hexagonal BABF (BaAl(BO3)F2) (P-62c), point defect N_O, at the chemical potential limit most favorable to the defect by r2SCAN with HSE06 band edges => charge-state +3 formation energy (E_F at the VB maximum) -1.19 eV, charge-state +2 formation energy (E_F at the VB maximum) -0.36 eV, charge-state 0 formation energy (E_F at the VB maximum) 3.00 eV, charge-state -1 formation energy (E_F at the VB maximum) 6.49 eV